{"formula": "T′-CuPr2O4", "xc": "DFT (r2SCAN)", "total magnetization excluding 4f moments [μB per formula unit]": 0.00}
{"formula": "MgZn2-type Ru2Sm", "xc": "DFT (r2SCAN)", "total magnetization excluding 4f moments [μB per formula unit]": 0.00}
{"formula": "intermetallic ErNi9In2", "sg": "P4/mbm, #127", "xc": "DFT (r2SCAN)", "total magnetization excluding 4f moments [μB per formula unit]": 0.00}
{"formula": "terbium manganese copper phosphide (Tb2Mn3Cu9P7)", "sg": "P-6, #174", "xc": "DFT (r2SCAN)", "total magnetization excluding 4f moments [μB per formula unit]": 4.83, "μ₀M (excl. 4f moments) [T]": 0.19, "percent spin polarization at the Fermi level excluding 4f moments": -1}
{"formula": "holmium cobalt phosphide (HoCo5P3)", "sg": "Pnma, #62", "xc": "DFT (r2SCAN)", "total magnetization excluding 4f moments [μB per formula unit]": 0.00}
{"formula": "samarium ruthenium germanide (Sm2RuGe2)", "sg": "C2/m, #12", "xc": "DFT (r2SCAN)", "total magnetization excluding 4f moments [μB per formula unit]": 0.29, "μ₀M (excl. 4f moments) [T]": 0.031, "percent spin polarization at the Fermi level excluding 4f moments": 38}
{"formula": "Sr2ErCu2GaO7", "sg": "Ima2", "xc": "r2SCAN+U", "total magnetization excluding 4f moments [μB per formula unit]": 0.00}